According to r2SCANh, GdCdAlTiO6 [Pc, monoclinic] has a total spin moment of 7.0 μB/formula unit.

According to OFR2, TiRuNi3Co3 [Amm2, orthorhombic] (remark: another spin order may be lower) has a total spin moment of 6.17 μB/formula unit.

At the r2SCAN level, Ti5Ir3C [P63/mcm] shows a total spin moment of 0.00 μB/formula unit.

At the r2SCAN level, ZrCrAlC [P-6m2] (remark: another spin order may be lower) shows a total spin moment of 1.69 μB/formula unit.

According to HSEsol, VSnO4 [I4_1md, tetragonal] (remark: other calculations of this phase find no net moment) has a total spin moment of 1.00 μB/formula unit.

According to r2SCAN, HfMn2 [P63/mmc] has a total spin moment of 0.00 μB/formula unit.

According to r2SCAN, Gd2Co3Ga9 [Cmcm, orthorhombic] (remark: the magnetic order is undecided) has a total spin moment of 0.00 μB/formula unit.

At the r2SCAN level, CsSbF6 [R-3] shows a total spin moment of 0.00 μB/formula unit.

According to HSE12s, IrCo3Ni2 [Amm2, orthorhombic] (remark: doubtful: the cell isn't fully relaxed) has a total spin moment of 9.37 μB/formula unit.

According to r2SCAN, BiAsO4 [I41/amd] has a total spin moment of 0.00 μB/formula unit.

According to r2SCAN+rVV10, Mg2Cd5Sb2Te4 [C2/c, monoclinic] has a total spin moment of 0.00 μB/formula unit.

At the r2SCAN+U+rVV10 level, Bi3CuO6 [P2/m, monoclinic] shows a total spin moment of 0.00 μB/formula unit.

According to r2SCAN+rVV10, CuIn2S3I [Cm, monoclinic] has a total spin moment of 0.00 μB/formula unit.

At the r2SCAN level, Y5Ni6 [Cmmm, orthorhombic] shows a total spin moment of 0.00 μB/formula unit.

According to r2SCAN, YPd [Cmcm, orthorhombic] has a total spin moment of 0.00 μB/formula unit.

At the r2SCAN level, IrB [P6_3/mmc, hexagonal] shows a total spin moment of 0.00 μB/formula unit.

At the r2SCAN level, LiTi2CO2 [P63/mmc] shows a total spin moment of 0.20 μB/formula unit.

According to r2SCAN, SbFeO2F2 [C2/c, monoclinic] has a total spin moment of 0.00 μB/formula unit.

According to r2SCAN+rVV10, Rh3Pd2 [R-3m, rhombohedral] has a total spin moment of 0.00 μB/formula unit.

According to r2SCAN, Sr2CuFeO3S [P4/nmm, tetragonal] (remark: other calculations of this phase find no net moment) has a total spin moment of 4.73 μB/formula unit.

At the HSE06 level, Mg2GaAl3C4 [P-3m1, trigonal] shows a total spin moment of 0.00 μB/formula unit.

According to r2SCAN+rVV10, Y2CoC [Immm, orthorhombic] has a total spin moment of 0.00 μB/formula unit.

According to r2SCAN, Sc6Ga2N [Fm-3m, cubic] has a total spin moment of 1.11 μB/formula unit.

According to v2-sregTM, BaIrF6 [R-3m] has a total spin moment of 1.00 μB/formula unit.